{"compound": "InGaPSb", "space_group": "P3m1", "method": "WC", "conventional cell volume [Å³]": 107.7, "number of formula units Z": 1}
{"compound": "NbW2Mo", "space_group": "Fm-3m", "method": "r2SCAN", "unit cell volume [Å³]": 260.0, "number of formula units Z": 4, "volume per atom [Å³]": 16.25}